First-principles data

compound, symmetry, method, remark, result
B2 IrAl, Pm-3m, GGA-PBEsol, -, unit cell volume 26.78 Å³; number of atoms in the cell 2
Cs₂Fe₂O₃Se, Pnc2, r²SCAN, -, unit cell volume (16 atoms) 360.2 Å³
LuY₂Cu, P4/mmm, vdW-DF2, -, unit cell volume (Z = 1) 108.1 Å³; volume per atom 27.03 Å³
Cs2KYNb2O8, P3m1, GGA-PBEsol, -, unit cell volume 268.3 Å³; number of atoms in the cell 14; volume per atom 19.17 Å³
NaPbP, P6₃/mmc, r²SCAN, -, unit cell volume (6 atoms) 140.0 Å³
ZrTiSi₄, F222, r²SCAN, -, unit cell volume 368.7 Å³; number of formula units Z 4
mullite-type BiMn₂O₅, -, SCAN, -, unit cell volume 367.0 Å³; number of atoms in the cell 32; volume per atom 11.47 Å³
InOBr, P4/nmm, vdW-DF3-opt2, -, unit cell volume (6 atoms) 116.9 Å³
VGeAs, I4mm, N12, -, unit cell volume (6 atoms) 84.12 Å³
Mg4Mo2O9, C2/c, r2SCAN+U, -, unit cell volume (Z = 4) 638.4 Å³
HfSn, P213, GGA-PBEsol, -, unit cell volume (8 atoms) 175.5 Å³; volume per atom 21.93 Å³
ullmannite-type PdSbSe, -, r2SCAN+rVV10, -, unit cell volume 256.9 Å³; number of formula units Z 4
TaNbS₃Se, P3m1, PBE+D3(BJ), -, unit cell volume 116.7 Å³; number of formula units Z 1
YNb₃C₃, P1, r²SCAN, -, unit cell volume (21 atoms) 292.5 Å³
RbAgO, I4/mmm, SevenNet-0 (machine-learned potential), -, unit cell volume (24 atoms) 620.7 Å³
Sr2HfTiO6, Amm2, GGA-PBEsol, -, unit cell volume (20 atoms) 258.9 Å³
Pb2ZrTiO6, I4mm, PET-OMAD-S (machine-learned potential), doubtful: it relaxed to a cell whose proportions differ from the given one's by over 8%, unit cell volume 266.4 Å³; number of atoms in the cell 20; volume per atom 13.32 Å³
Cs₃BaMg₂F₉, P-3m1, r²SCAN, -, unit cell volume 261.1 Å³; number of atoms in the cell 15; volume per atom 17.41 Å³
In2ZnSnSe4, I-42m, GGA-PBEsol, -, unit cell volume 404.4 Å³; number of atoms in the cell 16
Ge₅SnS₅Te, P3m1, MACE-MPA-0 (machine-learned potential), doubtful: it relaxed to a cell whose proportions differ from the given one's by over 8%, unit cell volume 283.0 Å³; number of formula units Z 1; volume per atom 23.58 Å³
HfZrSi₂O₈, C2/m, GGA-PBEsol, -, unit cell volume 315.1 Å³; number of atoms in the cell 24
Nb₆Re₇, R-3m, PET-OMat-S (machine-learned potential), -, "unit cell volume (hexagonal axes, 39 atoms) 662.1 Å³"
MoRhCo2, P3m1, GGA-PBEsol, -, unit cell volume (4 atoms) 50.13 Å³
Gd₂Pt₂O₇, Fd-3m, PBE+U, -, unit cell volume (88 atoms) 1115 Å³; volume per atom 12.67 Å³